First-principles data

Within DFT (r2SCAN), HfCoAl4 in Pmma is found to have an energy above hull of 124 meV/atom, a cohesive energy of 4.59 eV/atom, a states at Fermi level of 0.57 per eV per atom, an unenhanced Sommerfeld coefficient of 8.04 mJ/(mol K²), a density of 6.17 g/cm³ and a formation energy with spin-orbit coupling of -0.349 eV/atom.